Calculated properties

compound  space group  theory  result
orthorhombic Tl2RuBrCl5  Fmm2  r²SCAN+rVV10 shifted to the HSE06 gap  refractive index for 589 nm light polarised parallel to the a-axis 2.86; refractive index nb at 589 nm 2.41; real part of the refractive index for E ∥ c at 589 nm 2.57
trigonal KRhSe2  P-3m1  PBEsol  atomic volume 22.6 Å³/atom